Simulation summary

Q: What does PET-MAD-S 1.6 (machine-learned potential) give for Mg5STe4 (I4/mmm)?
A: The volume of the conventional unit cell is 496.4 Å³ and the number of formula units Z is 2.

Task: estimate the r²SCAN result for TaCoSi (Cmcm).
Answer: volume of the conventional unit cell 156.9 Å³, number of formula units Z 4 and volume per atom 13.08 Å³

Task: estimate the r²SCAN result for MoPd2 (Cmcm, orthorhombic).
Answer: volume of the conventional unit cell 178.0 Å³ and number of atoms in the cell 12

Q: What does PBEsol give for SnSi7 (Cmm2, orthorhombic)?
A: The volume of the conventional unit cell is 365.1 Å³ and the number of formula units Z is 2.

Q: What does LDA give for GaAlNP (P2221, orthorhombic)?
A: The volume of the conventional unit cell is 118.2 Å³, the number of formula units Z is 2 and the volume per atom is 14.77 Å³.

Q: What does MACE-MPA-0 (machine-learned potential) give for Al2NiSi (P63/mmc, hexagonal)?
A: The volume of the conventional unit cell (8 atoms) is 113.1 Å³.

Q: What does PBEsol give for Ca2IrO4 (I4/mmm, tetragonal)?
A: The volume of the conventional unit cell (Z = 2) is 175.6 Å³ and the volume per atom is 12.54 Å³.

Task: estimate the r2SCAN+rVV10 result for C16H16N4O3 (P-1, triclinic).
Answer: volume of the conventional unit cell (78 atoms) 729.3 Å³

Task: estimate the r²SCAN result for Ce2MgSn4Bi (I4/mmm).
Answer: volume of the conventional unit cell (16 atoms) 430.7 Å³ and volume per atom 26.92 Å³

Task: estimate the HSE06+D3(BJ) result for AlGa5Te6 (Cm, monoclinic).
Answer: volume of the conventional unit cell (24 atoms) 693.4 Å³ and volume per atom 28.89 Å³

Q: What does PBEsol give for layered LiTiS2 (P-3m1, trigonal)?
A: The volume of the conventional unit cell (4 atoms) is 60.97 Å³.

Task: estimate the r²SCAN result for chalcopyrite CuGaS2 (I-42d).
Answer: volume of the conventional unit cell (16 atoms) 297.3 Å³

Task: estimate the rVV10 result for HfMoSe3Te (Pm, monoclinic).
Answer: volume of the conventional unit cell (Z = 2) 294.5 Å³

Q: What does r²SCAN give for RbSc(CO3)2 (R-3, rhombohedral)?
A: The volume of the conventional unit cell (hexagonal axes) is 407.1 Å³ and the number of atoms in the cell is 30.

Task: estimate the SevenNet-l3i5 (machine-learned potential) result for In4SbAs3 (Cmmm, orthorhombic).
Answer: volume of the conventional unit cell 401.1 Å³ and number of formula units Z 2

Q: What does B3LYP give for AlB2-type YB2 (P6/mmm)?
A: The volume of the conventional unit cell is 36.78 Å³ and the number of formula units Z is 1.